chalcopyrite ZnGeSb2 by the study of doping limits (r²SCAN, against HSE06's band edges) → n-type doping limit below the CBM 0.05 eV, VBM-referenced Fermi energy at the hole-doping limit -0.48 eV, minimum of the electron and hole doping limits -0.48 eV
beta-cadmium diphosphide by the study of doping limits (r²SCAN, against HSE06's band edges) → n-type doping limit below the CBM -0.019 eV, VBM-referenced Fermi energy at the hole-doping limit -0.33 eV